compound & space group & experimental value & functional & formation energy relative to the convex hull [meV per atom] & atomization energy per atom [eV per atom] & DOS at the Fermi level [per eV per atom] & bare electronic specific heat coefficient γ [mJ/(mol K²)] & mass density [g/cm^3] \\
\hline
cubic TiMoZn4 & F-43m, cubic & - & r2SCAN & 30 & 2.85 & 0.42 & 5.94 & 7.99 \\
Sc4Mn4Si7 & I4/mmm & density = 4.44 g/cm³ (Zr4Co4Ge7 type, X-ray density, X-ray diffraction) & r2SCAN & 16 & 4.73 & 0.36 & 12.8 & 4.41 \\